Calculated properties

When RbMn<sub>2</sub>Cl<sub>5</sub> in Cmcm, #63 is calculated with r2SCAN+U+rVV10, the root-mean-square displacement of Rb along one axis at 298 K is 0.152 Å, the root-mean-square displacement of Mn along one axis at 298 K is 0.125 Å and the root-mean-square displacement of Cl along one axis at 298 K is 0.136 Å.
We ran r²SCAN on Be4Si2O7(OH)2 in Cmc21 and found that its root-mean-square displacement of Be along one axis at 298 K is 0.073 Å, its root-mean-square displacement of H along one axis at 298 K is 0.157 Å, its root-mean-square displacement of Si along one axis at 298 K is 0.058 Å and its root-mean-square displacement of O along one axis at 298 K is 0.076 Å.
When La<sub>4</sub>SbTe<sub>2</sub>Se in P2/m, #10 is calculated with r2SCAN+rVV10, the root-mean-square displacement of La along one axis at 298 K is 0.095 Å, the root-mean-square displacement of Sb along one axis at 298 K is 0.088 Å, the root-mean-square displacement of Te along one axis at 298 K is 0.092 Å and the root-mean-square displacement of Se along one axis at 298 K is 0.094 Å.
When La<sub>4</sub>Ga<sub>6</sub>O<sub>15</sub> in Ima2, #46 is calculated with r²SCAN, the root-mean-square displacement of La along one axis at 298 K is 0.079 Å, the root-mean-square displacement of Ga along one axis at 298 K is 0.080 Å and the root-mean-square displacement of O along one axis at 298 K is 0.098 Å.
We ran r²SCAN on LaCuSeS in P21/c and found that its root-mean-square displacement of La along one axis at 298 K is 0.088 Å, its root-mean-square displacement of Cu along one axis at 298 K is 0.126 Å, its root-mean-square displacement of Se along one axis at 298 K is 0.093 Å and its root-mean-square displacement of S along one axis at 298 K is 0.088 Å.
We ran r²SCAN on NZP-type CsZr<sub>2</sub>(PO<sub>4</sub>)<sub>3</sub> and found that its root-mean-square displacement of Cs along one axis at 298 K is 0.146 Å, its root-mean-square displacement of Zr along one axis at 298 K is 0.065 Å, its root-mean-square displacement of P along one axis at 298 K is 0.070 Å and its root-mean-square displacement of O along one axis at 298 K is 0.105 Å.
We ran r2SCAN+U on Ag5Cr2F12 in C2/m and found that its root-mean-square displacement of Ag along one axis at 298 K is 0.141 Å, its root-mean-square displacement of Cr along one axis at 298 K is 0.111 Å and its root-mean-square displacement of F along one axis at 298 K is 0.152 Å.
When lithiotantite (LiTa<sub>3</sub>O<sub>8</sub>) is calculated with r²SCAN, the root-mean-square displacement of Li along one axis at 298 K is 0.142 Å, the root-mean-square displacement of Ta along one axis at 298 K is 0.062 Å and the root-mean-square displacement of O along one axis at 298 K is 0.077 Å.
We ran r²SCAN on gupeiite (Fe<sub>3</sub>Si) and found that its root-mean-square displacement of Fe along one axis at 298 K is 0.078 Å and its root-mean-square displacement of Si along one axis at 298 K is 0.091 Å.
When Ca<sub>4</sub>ZnO<sub>5</sub> in I4, #79 is calculated with r²SCAN, the root-mean-square displacement of Ca along one axis at 298 K is 0.072 Å, the root-mean-square displacement of Zn along one axis at 298 K is 0.107 Å and the root-mean-square displacement of O along one axis at 298 K is 0.084 Å.
When ScTi2N3 in Immm is calculated with r²SCAN, the root-mean-square displacement of Sc along one axis at 298 K is 0.051 Å, the root-mean-square displacement of Ti along one axis at 298 K is 0.058 Å and the root-mean-square displacement of N along one axis at 298 K is 0.058 Å.
When Sr<sub>2</sub>Ag<sub>2</sub>ZrS<sub>5</sub> in C2/m, #12 is calculated with r²SCAN, the root-mean-square displacement of Ag along one axis at 298 K is 0.203 Å, the root-mean-square displacement of Sr along one axis at 298 K is 0.106 Å, the root-mean-square displacement of Zr along one axis at 298 K is 0.108 Å and the root-mean-square displacement of S along one axis at 298 K is 0.106 Å.